Computed values

Compound  Symmetry  Case  Method  Remark  Result
low quartz (SiO2)  -  Mg–P complex (Mg_Si–P_Si)  HSE06  the host may rearrange around Mg_Si–P_Si(+1)  μ_spin(q = +1) 0 μ_B
4H-SiC  -  B–Be complex (B_Si–Be_Si)  HSE06  -  μ_spin(q = 0) 1 μ_B; μ_spin(q = -1) 0 μ_B; μ_spin(q = -2) 1 μ_B; μ_spin(q = -3) 0 μ_B
α-Al2O3  R-3c  La on Al's site next to Zn on Al's site  HSE06  the host may rearrange around La_Al–Zn_Al(+2); another spin is within 0.1 eV  μ_spin(q = +2) 3 μ_B
monoclinic InGaZnO4  P2/m  Zn–vacancy complex (Zn_Ga–V_In), alloy with ordered site occupancy  HSE06  the host may rearrange around Zn_Ga–v_In(-1); Zn_Ga–v_In can rearrange into a lower defect  μ_spin(q = -1) 1 μ_B
beta-Si3N4  -  C–vacancy complex (C_Si–V_N)  HSE06  C_Si–v_N(-3) can rearrange into a lower defect; C_Si–v_N can rearrange into a lower defect  μ_spin(q = -3) 0 μ_B
AlN  -  Hf–vacancy complex (Hf_Al–V_Al)  HSE06  -  μ_spin(q = 0) 2 μ_B; μ_spin(q = -1) 1 μ_B; μ_spin(q = -2) 0 μ_B
monoclinic ZrO2  -  Cl–vacancy complex (Cl_O–V_Zr)  HSE06  Cl_O–v_Zr can rearrange into a lower defect  μ_spin(q = -1) 0 μ_B; μ_spin(q = -3) 0 μ_B
rhombohedral LaAlO3  R-3c  N on O's site next to a vacancy of Al  HSE06  N_O–v_Al(+5) may not be converged  μ_spin(q = +5) 1 μ_B
wurtzite GaN  P63mc  As on N's site next to Zn on Ga's site  HSE06  As_N–Zn_Ga can rearrange into a lower defect; another spin is within 0.1 eV  μ_spin(q = +1) 0 μ_B
cubic Y2O3  Ia-3  vacancy of Y next to interstitial H  HSE06  the host may rearrange around v_Y–H_i(+1)  μ_spin(q = +1) 1 μ_B
polar orthorhombic HfO2  Pca2_1  Sr–vacancy complex (Sr_Hf–V_O)  HSE06  the host may rearrange around Sr_Hf–v_O(+2)  μ_spin(q = +2) 0 μ_B
sinoite (Si2N2O)  -  Al–Al complex (Al_Si–Al_Si)  HSE06  -  μ_spin(q = +1) 3 μ_B; μ_spin(q = 0) 2 μ_B; μ_spin(q = -1) 1 μ_B; μ_spin(q = -2) 0 μ_B
bixbyite In2O3  -  indium–oxygen divacancy (V_In–V_O)  HSE06  the host may rearrange around v_In–v_O(+3)  μ_spin(q = +3) 2 μ_B
molybdenite (MoS2)  P6_3/mmc  N–H complex (N_S–H_i)  HSE06  -  μ_spin(q = 0) 0 μ_B
alpha-quartz GeO2  -  P–vacancy complex (P_Ge–V_O)  HSE06  P_Ge–v_O(+3) has rearranged away from the named sites; P_Ge–v_O(+3) may not be converged  μ_spin(q = +3) 0 μ_B
cubic Sc2O3  Ia-3  Si–H complex (Si_Sc–H_i)  HSE06  -  μ_spin(q = +2) 0 μ_B; μ_spin(q = 0) 0 μ_B; μ_spin(q = -2) 0 μ_B